r2SCAN gives RhSrZn in P4/nmm, tetragonal a modulus of rigidity of 23.4 GPa, a Young's modulus of 58.3 GPa, a transverse contraction ratio of 0.24, a theoretical density of 6.00 g/cm^3, a bulk modulus −V(∂P/∂V) of 32.9 GPa and a universal anisotropy index (5G_V/G$_{R}$ + K$_{V}$/K$_{R}$ − 6) of 1.4.
r2SCAN gives the H_{i} (q = 0) defect in Ti3NTe in Cmcm (vs. pure elements, 30 atoms/cell) an energy of formation of -0.37 eV.
r2SCAN gives Co$_{4}$MgY in F$\bar{4}$3m, cubic a mean net atomic charge of Y from Bader analysis of 1.48 e, a mean net atomic charge of Mg from Bader analysis of 1.54 e and a mean net atomic charge of Co from Bader analysis of -0.75 e.
r2SCAN+rVV10 predicts that Np$_{3}$PaRb$_{4}$S$_{8}$ in R$\bar{3}$m, rhombohedral has a magnetic moment of 0.88 Bohr magnetons per atom.
r2SCAN predicts that PtTeO4 in C2/c has a formation energy from the elements of -0.60 eV atom⁻¹.
r2SCAN predicts that Ca2Pd3AgAl4 in P-4m2 has a width of the photon-energy range with hyperbolic dispersion of 0.00 eV and an average interband contribution to Im(ε) in the 800–2500 nm range of 46.
r2SCAN predicts that B$_{2}$CaO$_{3}$S$_{3}$Zr in P1, triclinic has a lowest Γ-point phonon frequency excluding acoustic modes (imaginary reported as negative) of 99.89 1/cm, an average high-frequency dielectric constant of 4.887 and a long-wavelength refractive index n$_{∞}$ averaged over polarisation directions of 2.211.
r2SCAN+rVV10 predicts that the TiN(001)/sinoite-type Si$_{2}$N$_{2}$O(010) interface (remark: this method failed its lab check) has a W$_{sep}$ of 1.78 J/m², a W$_{adh}$ (upper limit 2 × metal surface energy) of 1.78 J/m² and a contact angle of 90 degrees.
r2SCAN + SOC gives Fe$_{5}$Mn in Cmmm, orthorhombic a MCA energy of 0.015 meV per magnetic atom, a magnetocrystalline anisotropy field μ₀H_A of 0.18 T, a magnetic hardness parameter κ of 0.19, an upper limit of the energy product of 365 kJ/m³ and a spin-only saturation magnetization μ₀M_s of 2.68 T.
r2SCAN+rVV10 gives AgBiO$_{2}$ in P2$_{1}$/m, monoclinic (at 300 K) a phonon thermal conductivity of 4.7 W/m·K, a lattice thermal conductivity κ$_{pure}$ of isotopically pure material of 4.7 W/m·K, a lattice thermal conductivity of a polycrystal with 100 nm grains of 3.2 W/m·K, a phonon thermal diffusivity of 2.3 mm²/s, a ρc_v of 2.05 MJ/(m³ K) and a heat-capacity-weighted anharmonic phonon linewidth as a percentage of frequency of 3.3.
r2SCAN+rVV10 predicts that the (001) surface of Ba3Sn2O7 in I4/mmm has an E$_{vac}$ − E$_{CBM}$ (semilocal DFT) of 1.43 eV and a semilocal ionisation potential IP = E$_{vac}$ − E$_{V}$ of 4.11 eV.
r2SCAN+rVV10 with HSE06 band edges predicts that the O self-interstitial in β-tellurium dioxide (remark: further charges may be stable) has a (0/2-) charge transition level above the VBM of 1.91 eV and a (0/2-) charge transition level below the CBM of 1.39 eV.
r2SCAN+rVV10 with HSE06 band edges predicts that Se-site Br in 1T-zirconium diselenide (in the growth that favours it most) (remark: further charges may be stable) has an E$_{form}$ at the VBM (q = +1) of -0.77 eV and an E$_{form}$ at the VBM (q = 0) of 0.19 eV.
r2SCAN predicts that CoFe$_{4}$Pd$_{6}$Pt$_{7}$ in Amm2, orthorhombic has a V/N of 14.4 Å3/atom.
r2SCAN gives Ag$_{4}$Ga$_{2}$In$_{2}$Mg$_{3}$ in P$\bar{3}$m1, trigonal an interband contribution to ε$_{2}$ at 3 eV of 10 and an interband contribution to ε$_{2}$ at 5 eV of 1.9.
r2SCAN with HSE06 band edges gives O vacancy in RbZn(HSeO3)2Cl in P2/c (site 4g at 0.03 0.22 0.93) (remark: further charges may be stable) an unpaired-electron count n$_{unp}$ at a net charge of +2 of 0.00, an unpaired-electron count n$_{unp}$ at a net charge of +1 of 1 and an unpaired-electron count n$_{unp}$ at a net charge of 0 of 0.00.
Meep, on r2SCAN+rVV10 gives chalcopyrite-type zinc germanium phosphide (gap: own, wavelength: 193, period: 100, width: 30, height: 150) an extinction ratio of the wire grid at 193 nm of 20.7 dB and a WGP transmission T (λ = 193 nm) of 36 %.
r2SCAN gives Ba3Sc4O9 in R-3 an average linear thermal expansion coefficient at 300 K of 10.4 ×10⁻⁶ K⁻¹, an average linear thermal expansion coefficient between 300 and 1000 K of 11.7 ×10⁻⁶ K⁻¹, a coefficient of thermal expansion at 300 K in the full quasiharmonic approximation of 11.0 ×10⁻⁶ K⁻¹, a mode-averaged Grüneisen parameter ⟨γ⟩ at T = 300 K of 1.71, an isochoric temperature derivative of pressure at 300 K of 4.0 MPa/K and a zero-point lattice expansion ΔV/V of 0.70 % of volume.
HISS gives the (11-20) surface of MgZn2P2 in P-3m1 (3.9 Å film) a CBM depth below vacuum of 3.16 eV.
rev-vdW-DF2 predicts that Rb2AgIrF6 in Fm-3m has a V/N of 16.9 Å3/atom.
r2SCAN predicts that Ti4NiAu in P4/mmm has a D(E$_{F}$) with spin-orbit interaction of 0.62 per eV per atom.
Boltzmann transport at a constant relaxation time (r2SCAN's bands fitted to HSE06's, with spin-orbit coupling) predicts that Cu$_{2}$S$_{4}$TiZn in I$\bar{4}$, tetragonal (temperature: 300, bands: hse06, doping: 19) has a S (p = 10¹⁹ cm⁻³, T = 300 K, constant τ) of 483 μV/K, a m*$_{cond}$ (10¹⁹ holes/cm³, 300 K) of 1.57 m_0, a hole Fermi-surface complexity factor (carrier density 10¹⁹ cm⁻³, T = 300 K) of 4.5, a maximum p-type power factor at 300 K (τ = 10 fs) of 24.0 μW/(cm K²), a maximum p-type power factor along the best axis at 300 K (τ = 10 fs) of 28.1 μW/(cm K²) and a p-type PF_best/PF_worst at 300 K and the optimal doping for the best axis of 1.8.
r2SCAN gives BaF$_{22}$Sb$_{2}$Xe$_{5}$ in Fmmm, orthorhombic a m$_{h}$* (∥ a) of 3.1 m_0 and a m*$_{h}$,b of 3.1 m_0.
r2SCAN gives C40 chromium disilicide a mean linear thermal expansivity at 1000 K of 9.1 ×10⁻⁶ K⁻¹ and a mean linear thermal expansivity at 1300 K of 9.2 ×10⁻⁶ K⁻¹.